PBE gives wurtzite ZnS (space group P6_3mc) a unit cell volume of 80.78 Å³ and a number of formula units Z of 2.
r2SCAN predicts that Na8CmSi6O18 (space group R-3m) has a cell volume V (hexagonal axes) of 1265 Å³, a number of atoms in the cell of 99 and a volume per atom of 12.78 Å³.
r2SCAN predicts that Ba15EuSc16O40 (space group Pm) has a cell volume of 1120 Å³, a number of formula units Z of 1 and a volume per atom of 15.55 Å³.
HSE06 gives Hf8Ni4As3P (space group Cm) a conventional cell volume of 538.8 Å³, a number of formula units Z of 2 and a volume per atom of 16.84 Å³.
HSE06 predicts that Ti3Pt2NiGe3 (space group P3m1) has a volume of the conventional unit cell of 148.7 Å³ and a number of formula units Z of 1.
PBE predicts that CaHF (space group F-43m) has a unit cell volume (12 atoms) of 163.8 Å³.
r2SCAN+U predicts that Li3NiMn3O8 (space group P-1) has a volume of the conventional unit cell of 140.5 Å³ and a number of atoms in the cell of 15.
Tersoff (force field) predicts that hexagonal diamond Si (space group P63/mmc) has a conventional cell volume (4 atoms) of 80.14 Å³.
r2SCAN+rVV10 predicts that LiSb3O4Cl2 (space group Amm2) has a volume of the unit cell (20 atoms) of 323.8 Å³.
r2SCAN+rVV10 predicts that C16H11N3 (space group P-1) has a cell volume V (60 atoms) of 596.4 Å³.
PBEsol predicts that Au4Ag3CdIn (space group Cm) has a unit cell volume of 315.0 Å³ and a number of formula units Z of 2.
PBE gives A15 Mo3Si a conventional cell volume (8 atoms) of 118.1 Å³ and a volume per atom of 14.76 Å³.
PBEsol predicts that ScCuSe2 (space group P3m1) has a unit cell volume of 80.93 Å³ and a number of atoms in the cell of 4.
PBEsol gives LuSc3O6 (space group R-3) a cell volume (hexagonal axes) of 383.5 Å³ and a number of formula units Z of 3.
PBE predicts that Cs2LiPb3I9 (space group P-3m1) has a unit cell volume (15 atoms) of 777.7 Å³ and a volume per atom of 51.85 Å³.
r2SCAN+rVV10 predicts that CuSe (space group P63mc) has a unit cell volume (Z = 2) of 79.16 Å³.
r2SCAN predicts that ordered BaHf0.25Ti0.75O3 (space group R3m) has a unit cell volume (hexagonal axes) of 795.0 Å³, a number of atoms in the cell of 60 and a volume per atom of 13.25 Å³.
r2SCAN gives Mo2ZrCN2 (space group P3m1) a cell volume V (6 atoms) of 65.35 Å³.
r2SCAN predicts that RbTl3Ta2S2Br10 (space group Pmm2) has a unit cell volume of 564.9 Å³ and a number of formula units Z of 1.
r2SCAN+rVV10 predicts that Rb6OTe2 (space group P-3m1) has a unit cell volume (Z = 1) of 325.2 Å³.
PBE predicts that PbCdS2 (space group P4/mmm) has a unit cell volume of 95.70 Å³ and a number of formula units Z of 1.
LDA gives 3C-AlN a volume of the unit cell of 82.41 Å³ and a number of atoms in the cell of 8.
LDA gives AlBNSb (space group P-6m2) a unit cell volume of 69.82 Å³ and a number of formula units Z of 1.
r2SCAN0 gives RbBa2P5O15 (space group Pc) a unit cell volume of 690.0 Å³ and a number of formula units Z of 2.
r2SCAN+U predicts that Ga2UO6 (space group P-31m) has a unit cell volume of 100.4 Å³ and a number of atoms in the cell of 9.
HSE06+D3 gives Cd2SiTe4 (space group I-4) a unit cell volume of 428.7 Å³ and a number of formula units Z of 2.
r2SCAN-L gives K3Ag3Bi2 (space group R-3m) a unit-cell volume (hexagonal axes) of 774.0 Å³ and a number of formula units Z of 3.
r2SCAN predicts that Zr2PdN (space group R-3m) has a unit cell volume (hexagonal axes) of 189.3 Å³, a number of formula units Z of 3 and a volume per atom of 15.77 Å³.
HISS+SOC gives ZrCu5 (space group P6/mmm) a unit cell volume of 84.03 Å³ and a number of formula units Z of 1.
r2SCAN gives baghdadite (Ca3ZrSi2O9) a unit cell volume (Z = 4) of 782.4 Å³.
r2SCAN+D3(BJ) predicts that MgSbSe3 (space group R-3) has a unit cell volume (hexagonal axes, Z = 6) of 791.1 Å³.
PBEsol predicts that Pb2SSe (space group P4/mmm) has a cell volume V of 108.4 Å³ and a number of formula units Z of 1.